Simulation summary

Ba2LaFe3O8 [P4/mmm, tetragonal] was studied in r2SCAN+U, where its electron density of states mass equals 2.4 m_e, its effective density of conduction states at 300 K equals 9.2e+19 per cm³, its distance to the next conduction band of its spin equals 0.38 eV, its hole mass equals 0.72 m_e, its hole density of states mass equals 2.3 m_e and its effective density of valence states at 300 K equals 8.7e+19 per cm³. Dilute-limit Ga incorporation in LuPt2Si [Pnma, orthorhombic] was studied in r²SCAN (remark: it replaces Si), where its heat of solution at saturation equals -0.01 eV and its change of volume equals 3.1 Å³ per solute atom. Within r2SCAN+rVV10, a (151) slab of Tl4SeI2 [Cmce, orthorhombic] (remark: perhaps lowered by a distortion) is found to have a surface energy of 0.2 J/m2. Hf2Au2In [P4_2/mnm, tetragonal] was studied in r²SCAN, where its width of hyperbolic range equals 0.00 eV and its mean interband ε2 from 800 to 2500 nm equals 37. wolframite-type manganese tungsten oxide was studied in PBE+D3 (remark: D3 may have made this false), where its energy of formation equals -2.0 eV/atom. Experiment gives MnWO4 (P2/c) a formation enthalpy of -1305 kJ/mol (monoclinic, 298 K). Within r2SCAN+rVV10, Ni3Fe [Cm, monoclinic] is found to have a density of states within about 0.4 eV of the Fermi level of 0.861 states/eV per atom, a spin polarisation near the Fermi level of -66.96 % and a largest spin moment on one atom of 3.052 μB. Experimentally, Ni3Fe (Cu3Au type (L1_2), Pm-3m) has an ordered moment of 2.97 μB (for Fe, 298 K, neutron diffraction and magnetization). Y2Bi [I4/mmm, tetragonal] was studied in r²SCAN, where its magnon bandwidth equals 705 meV. Electron transport in Ba2Sr2As2O [I4/mmm, tetragonal] was studied in r2SCAN + spin-orbit coupling (remark: The undoped crystal's own electrons and holes change the coefficient by 10 μV/K or more up to 10¹⁸ per cm³ at 900 K, and the second set's often at heavier doping and lower temperature too. Those values hang on the gap, and on giving electrons and holes the same relaxation time. r2SCAN usually makes a gap too narrow. HSE06 gives these bands a gap of 1.07 eV), where its Seebeck coefficient at 300 K (doping 1e+18 per cm³) equals -349 μV/K, its Seebeck coefficient at 300 K (doping 1e+19 per cm³) equals -166 μV/K and its Seebeck coefficient at 300 K (doping 1e+20 per cm³) equals -50 μV/K. Within r2SCAN+rVV10 with HSE06 band edges, the yttrium tetraboride (110) [P4/mbm]/calcium fluoride (111) [Fm-3m] contact (remark: this method failed a lab check: a barrier's change between two metals on one substrate) is found to have an electron barrier of 2.91 eV and a hole barrier of 6.58 eV. MgY2HfO6 [R-3, rhombohedral] was studied in r²SCAN, where its hole mass (harmonic mean over directions) equals 1.273 m_e, its shear modulus (Hill average) equals 73.11 GPa, its Young's modulus (Hill average) equals 182.3 GPa, its elastic constant C11 equals 330.0 GPa and its elastic constant C12 equals 131.2 GPa. Within r2SCAN with HSE06 band edges, interstitial Li in Rb2ZnH4 [Pnma] (in equilibrium with the phases into which the crystal would decompose) is found to have a formation energy with Fermi level in mid gap of 0.47 eV. Within r2SCAN with HSE06 band edges, interstitial Cu in 3C-SiC [F-43m] (in the growth that favours it most) is found to have a formation energy with Fermi level in mid gap of 4.26 eV. Within r²SCAN, Na3Nd(BO3)2 [P2_1/c, monoclinic] is found to have a static permittivity of 10. K2NbO3F [I4mm, tetragonal] was studied in r²SCAN, where its field gradient Vzz (Nb) equals 6.76 ×10²¹ V/m², its field gradient's asymmetry (Nb) equals 0.00, its quadrupole coupling size (Nb) equals 52.3 MHz, its highest NQR line (Nb) equals 8.72 MHz, its field gradient Vzz (F) equals 3.42 ×10²¹ V/m² and its field gradient's asymmetry (F) equals 0.00. CaCoNiSn2 [I-4m2] was studied in r²SCAN, where its net moment equals 0.3 μB/atom. Within r²SCAN, NaHfO(PO4) [C2/c, monoclinic] is found to have an energy above hull of 17 meV/atom, a cohesive energy of 6.09 eV/atom, a density of 5.14 g/cm³ and a formation energy with spin-orbit coupling of -2.964 eV/atom. Within r²SCAN, Fe2Ni9Au [P4/mmm, tetragonal] is found to have a plasma frequency of 5.91 eV, a rms Fermi velocity of 4.87 ×10⁵ m/s, a resistivity times mean free path of 9.50 ×10⁻¹⁶ Ω m², a lowest plasma frequency of 5.83 eV, a highest plasma frequency of 5.94 eV and a resistivity times mean free path along best axis of 8.63 ×10⁻¹⁶ Ω m². Within r²SCAN, Ti2FeNiPt2Ga2 [P-4m2] is found to have a net moment of 0.0 μB/atom. Within r²SCAN, zinc-blende BeSe [F-43m] (temperature: 300) is found to have a lattice thermal conductivity in its best direction at 300 K by the Boltzmann equation in r2SCAN of 99.98 W/(m K), a mean lattice thermal conductivity with one isotope of each element at 300 K by the Boltzmann equation in r2SCAN of 239.25 W/(m K), a share of the heat-carrying phonons' scattering that is by four-phonon collisions at 300 K by the Boltzmann equation in r2SCAN of 7.8 %, a free path beyond which half of the heat is carried at 300 K by the Boltzmann equation in r2SCAN of 123.8 nm, a lattice thermal conductivity along a at 300 K by the Boltzmann equation in r2SCAN of 99.98 W/(m K) and a lattice thermal conductivity along b at 300 K by the Boltzmann equation in r2SCAN of 99.98 W/(m K). Pb2OsO5(OH) [Cm, monoclinic] was studied in HSE06, where its sizes of the largest moments within atomic spheres (Os) equals 0.33 μB. Within r2SCAN+rVV10, SrBr2·6H2O [P321, trigonal] is found to have an elastic constant (C11) of 41.1 GPa, an elastic constant (C12) of 25.4 GPa, an elastic constant (C13) of 13.1 GPa, an elastic constant (C33) of 32.5 GPa, an elastic constant (C44) of 10.4 GPa and an elastic constant (C14) of -0.8 GPa. AgCrUS4 [Imma] was studied in r²SCAN, where its states at the Fermi level per eV per atom of its element (Ag 4d) equals 0.004, its states at the Fermi level per eV per atom of its element (Cr 3d) equals 0.025, its states at the Fermi level per eV per atom of its element (U 6d) equals 0.003, its states at the Fermi level per eV per atom of its element (U 5f) equals 0.29 and its states at the Fermi level per eV per atom of its element (S 3p) equals 0.016. Zr_Lu in RbLuO2 [R-3m, rhombohedral] was studied in r2SCAN with HSE06 band edges (remark: further charges may be stable), where its zero phonon line (hole capture at charge 0) equals 4.38 eV, its relaxation energy (hole capture at charge 0) equals 0.96 eV, its mean phonon energy (hole capture at charge 0) equals 59 meV, its lower bound on the Huang Rhys factor (hole capture at charge 0) equals 16.3, its classical barrier to nonradiative capture (hole capture at charge 0) equals 3.04 eV and its emission peak if radiative (hole capture at charge 0) equals 3.42 eV. Ca2NbIr4Ge3 [P-4m2, tetragonal] was studied in r²SCAN, where its mean Bader charge (Ca) equals 1.43 e, its mean Bader charge (Nb) equals 1.30 e, its mean Bader charge (Ir) equals -1.19 e and its mean Bader charge (Ge) equals 0.20 e.